Ag2AlBS4 [I-4] | a fit to the RPA's screening (on r2SCAN's bands) | inverse range of the screening: 1.32 Å⁻¹
zinc blende gallium arsenide [F-43m] | a fit to the RPA's screening (on r2SCAN's bands) | inverse range of the screening: 1.20 Å⁻¹
F7HfLa [P21] | a fit to the RPA's screening (on r2SCAN's bands) | inverse range of the screening: 1.35 Å⁻¹
chalcopyrite Ga0.5Al0.5As | a fit to the RPA's screening (on r2SCAN's bands) | inverse range of the screening: 1.18 Å⁻¹
ordered Mg0.75Zn0.25Te [P-43m] | a fit to the RPA's screening (on r2SCAN's bands) | inverse range of the screening: 1.10 Å⁻¹